Computed values

formula & space group & case & method & mean dopant-site bond length (CN = 4) [Å] & relative change in mean atomic volume [%] \\
\hline
ordered In$_{0.6}$Ga$_{0.4}$N & No. 160 & substitutional S on the N site (site 3 of 5), 20% S & DFT (r2SCAN) & 2.582 & 24.28 \\